{"compound": "monoclinic CoMgGe2O6", "space_group": "P2_1/c, monoclinic", "method": "hybrid DFT (HSE06)", "calculated energy gap [eV]": 3.31}
{"compound": "HgCdTe2 (100) (P-4m2) [zincblende (110)] with a Mg2SiO4 (010) (Pnma) overlayer", "method": "r²SCAN+rVV10 with HSE06 band edges", "hole barrier from Mg2SiO4 into HgCdTe2 [eV]": -2.72, "electron barrier from HgCdTe2 into Mg2SiO4 [eV]": 3.62}
{"compound": "Ba2ErBiO6", "space_group": "C2/m", "system": "Zr on Bi's site", "method": "r²SCAN, against HSE06's band edges", "remark": "4f levels left out", "position of the defect's donor level below E_CBM [eV]": 2.75, "acceptor level above the VBM [eV]": 0.99, "ionisation energy of the defect's deepest level with respect to the closer band edge [eV]": 0.99}
{"compound": "Sn3SeTe2", "space_group": "Immm", "method": "DFT (PBEsol)", "E_f [eV per atom]": -0.33}
{"compound": "Ta3SBr7", "space_group": "Cm", "method": "r²SCAN+rVV10", "E_f [eV per atom]": -1.09}
{"compound": "triclinic C5H7CdCl2N3O3", "space_group": "P-1, triclinic", "method": "r²SCAN+rVV10", "hole effective mass at 8° from [1−10] [m₀]": 3.0, "hole effective mass at 8° from [111] [m₀]": 7.0, "hole effective mass at 21° from [11−1] [m₀]": 37}
{"compound": "orthorhombic In4NAs3", "space_group": "Amm2, orthorhombic", "method": "HSEsol", "remark": "without LO-TO splitting", "ω_max(Γ) [cm-1]": 461}
{"compound": "rhombohedral Zn7Ti6", "space_group": "R-3m, rhombohedral", "method": "DFT (r2SCAN)", "average atomic basin volume of titanium from Bader analysis [Å^3]": 13.7, "average atomic basin volume of zinc from Bader analysis [Å^3]": 16.4}
{"compound": "amorphous Hf0.54Zr0.33Al0.13O1.935", "method": "r²SCAN+rVV10", "remark": "a learned potential made the glass", "density ρ [g/cm3]": 7.550, "Young's modulus of elasticity [GPa]": 151.846, "mean coordination of the cations": 6.250, "avg. bond length [Å]": 2.080, "energy of formation ΔE_f [eV per atom]": -3.653}
{"compound": "MgSiF6", "space_group": "Fm-3m", "method": "hybrid DFT (HSE06)", "lowest zone-centre optic mode frequency (negative when imaginary) [cm-1]": -35.52}
{"compound": "tetragonal ZnTl2SiTe4 (100) surface", "space_group": "I-42m, tetragonal", "system": "8.3 Å thick", "method": "PET-OMat-S (machine-learned potential)", "surface formation energy [J/m^2]": 0.11}
{"compound": "monoclinic SiTe2", "space_group": "P2_1/c, monoclinic", "system": "calculated at 300 K", "method": "r²SCAN+rVV10", "intragranular κ_lat along the a axis (grain size 100 nm) [W/m-K]": 0.49, "lattice thermal conductivity along the b axis within a single 100 nm grain [W/m-K]": 1.3, "lattice thermal conductivity along the c axis within a single 100 nm grain [W/m-K]": 1.5}
{"compound": "Sr2Ir", "space_group": "Fm-3m", "method": "r²SCAN+D3(BJ)-ATM", "calculated energy gap [eV]": 0.00}
{"compound": "monoclinic MoSr2Li3O6", "space_group": "C2/m, monoclinic", "method": "r²SCAN+U", "magnetic moment per atom [Bohr magnetons per atom]": 0.00}
{"compound": "monoclinic Ag3Pt2Mg4", "space_group": "C2/m, monoclinic", "method": "DFT (r2SCAN)", "L*": 87, "redness (a*)": 4, "yellowness (b*)": 14, "metric chroma C*_ab": 15}
{"compound": "V5RuSi2", "space_group": "P-4m2", "method": "DFT (r2SCAN)", "median phonon energy weighted by contribution to the resistivity at 77 K [meV]": 27}
{"compound": "trigonal Ga2FeS4", "space_group": "P-3m1, trigonal", "method": "hybrid DFT (HSE06)", "calculated electronic band gap of a single layer [eV]": 2.04}
{"compound": "tetragonal Al4Nb2Zr", "space_group": "I4/mmm, tetragonal", "method": "DFT (r2SCAN)", "magnetic moment per atom [Bohr magnetons per atom]": 0.00}
{"compound": "monoclinic InNa3As2", "space_group": "P2_1/c, monoclinic", "method": "DFT (r2SCAN)", "average Na Bader charge [e]": 0.82, "average In Bader charge [e]": 0.59, "average As Bader charge [e]": -1.52}
{"compound": "MgB2 contact on 6H-SiC (000-1)", "method": "DFT (r2SCAN)", "interfacial energy [J/m^2]": 0.96}
{"compound": "TaRhCoZn", "space_group": "F-43m", "method": "rMS-RPBEl", "magnetic moment per atom [Bohr magnetons per atom]": 0.25}
{"compound": "HgInCl", "space_group": "I4/mmm", "method": "r²SCAN+rVV10", "imaginary dielectric function ε_2 (interband only) at 3 eV": 16, "imaginary dielectric function ε_2 (interband only) at 5 eV": 4.4}
{"compound": "La3CmO4Cl4", "space_group": "Pmm2", "method": "DFT (r2SCAN)", "calculated minimum direct energy gap [eV]": 4.19}
{"compound": "ScRh contact on AlSb (001)", "method": "DFT (r2SCAN)", "interfacial energy [J/m^2]": 0.47}
{"compound": "MgNi3Si6", "space_group": "R-3m", "method": "DFT (r2SCAN)", "temperature coefficient of resistivity at 300 K [% per K]": 0.41, "electrical resistivity at 77 K [micro-ohm cm]": 0.84, "electrical resistivity ρ at 300 K of a 8 nm wire oriented along the most favourable of the three axes [micro-ohm cm]": 22, "current-weighted average electron MFP ⟨ℓ⟩ at 300 K [nm]": 18, "Drude scattering time τ at 300 K [fs]": 18, "carrier thermal conductivity at 300 K according to the Wiedemann–Franz law [W/m-K]": 78}
{"compound": "MgV2Rh9", "space_group": "P4/mmm", "method": "DFT (r2SCAN)", "C_abs/V of a small sphere in water (400–700 nm) [μm²/μm³]": 6.5, "C_abs/V of a small sphere in water (700–1350 nm) [μm²/μm³]": 2.0}
{"compound": "baddeleyite (ZrO2)", "system": "+2.25% [100]/[010] shear strain", "method": "DFT (r2SCAN)", "average electron effective mass [m₀]": 1.58}
{"compound": "trigonal Ta2CaSr2BaO9", "space_group": "P-3m1, trigonal", "method": "r²SCAN+D3(BJ)", "calculated energy gap [eV]": 3.83}
{"compound": "CaFe2O4-type Dy2BaS4", "method": "r²SCAN+rVV10", "√⟨u_a²⟩ of S at 298 K [Å]": 0.092, "square root of the b-axis mean-square displacement of S at 298 K [Å]": 0.084, "root-mean-square displacement of sulfur along the c axis at 298 K [Å]": 0.091}
{"compound": "rhombohedral AlZnAsS", "space_group": "R3m, rhombohedral", "method": "hybrid DFT (HSE06)", "calculated energy gap [eV]": 2.22}
{"compound": "monoclinic Sn5MnSe6 (10-1) surface", "space_group": "C2/m, monoclinic", "system": "Se-terminated, with MnSn5Se4 beneath, from the bulk band edges", "method": "r²SCAN+rVV10", "VBM depth below vacuum [eV]": 4.12}
{"compound": "cubic Al3Zr", "method": "DFT (r2SCAN)", "average atomic basin volume of zirconium from Bader analysis [Å^3]": 16.5, "average atomic basin volume of aluminum from Bader analysis [Å^3]": 17.2}